First-principles data

tetragonal Ca2Au3InGe4 (P-4m2, #115) by r²SCAN => nearest-neighbour bond length d(Au–Ge) 2.47 Å, nearest-neighbour bond length d(In–Ge) 2.73 Å, nearest-neighbour bond length d(Ca–Au) 3.27 Å
bowieite (Rh2S3) by r²SCAN => nearest-neighbour bond length d(Rh–S) 2.31 Å
Mg3PdIn2 (Cmmm) by r²SCAN => nearest-neighbour bond length d(Mg–Pd) 2.78 Å, nearest-neighbour bond length d(Mg–In) 2.91 Å
tetragonal Ti4CrGe3 (I4/mcm, #140) by r²SCAN => dNN(Cr–Cr) 2.50 Å, dNN(Ge–Ge) 2.50 Å, nearest-neighbour bond length d(Cr–Ge) 2.55 Å, nearest-neighbour bond length d(Ti–Ge) 2.65 Å
monoclinic KTl2ReBr8 (P2/m, #10) by r2SCAN+rVV10 => nearest-neighbour bond length d(Re–Br) 2.47 Å, nearest-neighbour bond length d(Tl–Br) 3.00 Å, nearest-neighbour bond length d(K–Br) 3.32 Å
monoclinic Y5CuSe4 (C2/m, #12) by r²SCAN => nearest-neighbour bond length d(Y–Cu) 2.75 Å, nearest-neighbour bond length d(Y–Se) 2.86 Å
monoclinic LaO(OH) (P21/m, #11) by r²SCAN => nearest-neighbour bond length d(O–H) 0.96 Å, nearest-neighbour bond length d(La–O) 2.40 Å
monoclinic La12Co5S (C2/m, #12) by r2SCAN+rVV10 => nearest-neighbour bond length d(La–Co) 2.48 Å, nearest-neighbour bond length d(La–S) 2.85 Å
orthorhombic MnNiCu14 (Amm2, #38) by r²SCAN => dNN(Cu–Cu) 2.50 Å, nearest-neighbour bond length d(Mn–Ni) 2.52 Å, nearest-neighbour bond length d(Ni–Cu) 2.52 Å
orthorhombic Fr2KU2Si4O14 (Cmmm, #65) by r2SCAN+U => nearest-neighbour bond length d(Si–O) 1.61 Å, nearest-neighbour bond length d(U–O) 2.13 Å, nearest-neighbour bond length d(K–O) 2.89 Å, nearest-neighbour bond length d(Fr–O) 3.30 Å
orthorhombic Na4AuSn (Fmmm, #69) by r²SCAN => dNN(Au–Au) 2.72 Å, nearest-neighbour bond length d(Na–Au) 2.97 Å, dNN(Sn–Sn) 3.00 Å, dNN(Na–Na) 3.13 Å
rhombohedral SrZr4(AsO4)6 (R-3, #148) by r²SCAN => nearest-neighbour bond length d(As–O) 1.67 Å, nearest-neighbour bond length d(Zr–O) 2.02 Å, nearest-neighbour bond length d(Sr–O) 2.60 Å
orthorhombic Ag2Au3Zn6 (Cmmm, #65) by r²SCAN => nearest-neighbour bond length d(Au–Zn) 2.67 Å, nearest-neighbour bond length d(Ag–Zn) 2.70 Å, nearest-neighbour bond length d(Ag–Au) 2.80 Å
orthorhombic YCrS3 (Pnma, #62) by r²SCAN => nearest-neighbour bond length d(Cr–S) 2.36 Å, nearest-neighbour bond length d(Y–S) 2.86 Å
monoclinic Sc6PdAs2Se3 (C2/m, #12) by r²SCAN => nearest-neighbour bond length d(Sc–As) 2.68 Å, nearest-neighbour bond length d(Sc–Pd) 2.69 Å, nearest-neighbour bond length d(Sc–Se) 2.73 Å
orthorhombic EuTa2N4 (Cmcm, #63) by r²SCAN => nearest-neighbour bond length d(Ta–N) 1.99 Å, nearest-neighbour bond length d(Eu–N) 2.45 Å
cubic CaLaAuZn (F-43m, #216) by r²SCAN => nearest-neighbour bond length d(Ca–Au) 3.20 Å, nearest-neighbour bond length d(Ca–Zn) 3.20 Å, nearest-neighbour bond length d(La–Au) 3.20 Å
trigonal CuCrIrO6 (P-31c, #163) by r²SCAN => nearest-neighbour bond length d(Cr–O) 1.89 Å, nearest-neighbour bond length d(Ir–O) 1.93 Å, nearest-neighbour bond length d(Cu–O) 2.08 Å
orthorhombic Hf6Zn5In (Immm, #71) by r²SCAN => nearest-neighbour bond length d(Hf–Zn) 2.82 Å, nearest-neighbour bond length d(Hf–In) 2.96 Å
orthorhombic Ru2HfSi (Cmcm, #63) by r²SCAN => nearest-neighbour bond length d(Ru–Si) 2.43 Å, nearest-neighbour bond length d(Hf–Si) 2.80 Å
trigonal KLiRhCl6 (P312, #149) by r2SCAN+rVV10 => nearest-neighbour bond length d(Rh–Cl) 2.32 Å, nearest-neighbour bond length d(Li–Cl) 2.49 Å, nearest-neighbour bond length d(K–Cl) 3.08 Å
orthorhombic Mn5CuAl6 (Cmmm, #65) by r²SCAN => nearest-neighbour bond length d(Cu–Al) 2.63 Å, nearest-neighbour bond length d(Mn–Al) 2.63 Å
Rb6MnTe4 (P63mc) by r2SCAN+rVV10 => nearest-neighbour bond length d(Mn–Te) 2.79 Å, nearest-neighbour bond length d(Rb–Te) 3.58 Å
monoclinic Pd3ZnSb (P21/m, #11) by r²SCAN => nearest-neighbour bond length d(Pd–Zn) 2.58 Å, nearest-neighbour bond length d(Pd–Sb) 2.71 Å